Computed values

DFT-r2SCAN gives a (110)-oriented surface of half-Heusler LiAlSi (LiAlSi-terminated, with LiAlSi beneath) an onset of empty surface states below the bulk CB edge of 0.20 eV and a scalar surface stress ½ Tr f (positive if tensile) of 0.4 N/m.